DFT results

crystal  space group  case  method  remark  result
BaCaMgAsP  Cmc21  K on Ba's site, in the growth that favours it most  r²SCAN+rVV10 with HSE06 band edges  -  formation energy for EF in the middle of the band gap 0.23 eV
Sr2NiMoO6  I4/m  (101) surface, ending in half a plane of Ni over O  r²SCAN+U  -  change in distance of the outermost Ni atoms from the slab midplane on relaxation -0.50 angstrom
Li3TcH6  Pnnm  -  r2SCAN meta-GGA  -  CIELAB lightness 57; CIELAB a* 5; CIELAB b* (+ yellow, − blue) 9; CIE 1976 a,b chroma 11
B2SeS2  I-4  -  r²SCAN+rVV10  -  volume per atom 19.6 Å³/atom
HgBeS2  I-42d  interstitial H (H(i))  HSE06 hybrid DFT  further charges may be stable  (+/-) transition level above the valence band 2.32 eV; (+/-) transition level below the conduction band 0.17 eV
Nd3CuSiS7  P63  -  r2SCAN meta-GGA  -  frequency of the highest polar LO mode 567 cm-1
Zn2CdHgS3Se  Amm2  -  DFT (PBEsol)  without LO-TO splitting  highest phonon wavenumber at q = 0 (without LO–TO splitting) 300 cm-1
In2MoO6(101) surface  P42/mnm  top layer InO, then O  r2SCAN meta-GGA  -  γ_surf 0.88 J m⁻²